Simulation summary

r2SCAN meta-GGA run on D0c AlPt3 finished: bulk elastic modulus = 240 GPa